Ba2TlTaO6 (#225) was studied in r2SCAN, where its unit cell volume (Z = 4) equals 600.9 Å³.
NaAuTe (#194) was studied in r²SCAN+rVV10, where its unit cell volume (6 atoms) equals 154.2 Å³.